DFT results

Within r²SCAN+rVV10, sulvanite Cu3NbTe4 is found to have a volume of the unit cell of 206.6 Å³ and a number of atoms in the cell of 8.
Within PET-OMat-S (machine-learned potential), Mg2Ru2Ga3 [C2/m] is found to have a volume of the unit cell (14 atoms) of 237.8 Å³.
Within r2SCAN, Li7Pb2 [P-3m1] is found to have a volume of the unit cell of 166.1 Å³ and a number of atoms in the cell of 9.
Within PBEsol, YMn2Ga2 [I4/mmm] (remark: not the ground state) is found to have a volume of the unit cell of 166.3 Å³ and a number of atoms in the cell of 10.
KCuZnTe2 [I-4m2] was studied in HSE06, where its volume of the unit cell equals 279.0 Å³ and its number of atoms in the cell equals 10.
TiNbO4 [Cmmm] was studied in PBEsol, where its volume of the unit cell (12 atoms) equals 132.2 Å³ and its volume per atom equals 11.02 Å³.
Within OFR2, CaGa2SiP3N [Cm] is found to have a volume of the unit cell (16 atoms) of 290.9 Å³.
Within r2SCAN, marcasite FeTe2 [Pnnm] is found to have a volume of the unit cell (6 atoms) of 127.1 Å³.
Within rigid-ion Morse (force field), CaSrZr2O6 [Amm2] is found to have a volume of the unit cell of 285.1 Å³ and a number of formula units Z of 2.
SnPb3Te4 [Pm-3m] was studied in r²SCAN+rVV10, where its volume of the unit cell (8 atoms) equals 268.9 Å³ and its volume per atom equals 33.61 Å³.
In3GaSe3S [P3m1] was studied in vdW-DF-cx, where its volume of the unit cell (8 atoms) equals 220.0 Å³ and its volume per atom equals 27.50 Å³.
PdPtNi2GeSi [P4mm] was studied in r2SCAN, where its volume of the unit cell (6 atoms) equals 78.31 Å³ and its volume per atom equals 13.05 Å³.